First-principles data

Mo₂NbO₆ [P4₂/mnm]
functional: r²SCAN
total spin moment: 0.00 μB per formula unit

Co₂₀Mn₃B₆ [Fm3̄m]
functional: r²SCAN
total spin moment: 37.96 μB per formula unit

Fe₇Nb₆ mu phase
functional: r2SCAN+rVV10
remark: other calculations of this phase find no net moment
total spin moment: 14.28 μB per formula unit

RbAlO₂ (rubidium aluminate) [Fd3̄m]
functional: r²SCAN
total spin moment: 0.00 μB per formula unit

spinel iron thiochromite
functional: BLYP
total spin moment: 2.00 μB per formula unit

Sc₂NS [R3̄m]
functional: r²SCAN
total spin moment: 0.00 μB per formula unit

Gd2Mo3O12 [C2/c]
functional: r2SCAN+U
remark: the magnetic order is undecided
total spin moment: 14.00 μB per formula unit

Ni₂MnYAs₂ [P3̄m1]
functional: r²SCAN
total spin moment: 0.00 μB per formula unit

CdBa₂P₂ [Cmc2₁]
functional: HSE06
total spin moment: 0.00 μB per formula unit

InLa₂Si₂ [Pbam]
functional: r2SCAN+rVV10
total spin moment: 0.00 μB per formula unit

Al₆PdCo₅ [Cmmm]
functional: LAK
remark: another spin order may be lower
total spin moment: 2.80 μB per formula unit

CuB₂O₄ (copper(II) metaborate) [I4̄2d]
functional: HSE06+D3
total spin moment: 0.67 μB per formula unit

FeCuSr₂O₃S [P4/nmm]
functional: r²SCAN
remark: doubtful: a reported test of magnetic order or of stability may not show what is said of it; other calculations of this phase find no net moment
total spin moment: 4.79 μB per formula unit

VMo₂WSe₈ [P6̄m2]
functional: PBEsol
remark: another spin order may be lower
total spin moment: 0.79 μB per formula unit

TeO₂ (tellurium(IV) oxide) [Pnma]
functional: r2SCAN+D4
total spin moment: 0.00 μB per formula unit

Cr₇Ba₂O₁₄ [R3̄m]
functional: r2SCAN+U
total spin moment: 18.00 μB per formula unit

Y₂WO₆ (yttrium oxytungstate) [P321]
functional: HSE06
total spin moment: 0.00 μB per formula unit

HfAs₂ (hafnium diarsenide) [Pnma]
functional: r2SCAN+rVV10
total spin moment: 0.00 μB per formula unit

Al₂AuCo₂IrMn₂ [Imma]
functional: SCAN+rVV10
remark: another spin order may be lower
total spin moment: 10.07 μB per formula unit

Ga₂V₂C [P6₃/mmc]
functional: r²SCAN
total spin moment: 0.00 μB per formula unit

GaAg₃La₄ [Amm2]
functional: r²SCAN
total spin moment: 0.00 μB per formula unit

Ca₃AsP₂ [P6̄2m]
functional: r²SCAN
total spin moment: 0.00 μB per formula unit

SnIrFeMg [F4̄3m]
functional: optB88-vdW
remark: another spin order may be lower
total spin moment: 2.13 μB per formula unit

Cs2Pd3Bi2 [C2/m]
functional: r2SCAN+rVV10
total spin moment: 0.00 μB per formula unit